r²SCAN gives CaLa3In4 (P4/mmm) a Re(ε) at 633 nm of -6.2 and an imaginary part of the dielectric constant at a wavelength of 633 nm of 24.

r²SCAN predicts that Nb3V8Sb (P3m1) has a Re(ε) at 633 nm of -0.62 and an imaginary part of the dielectric constant at a wavelength of 633 nm of 33.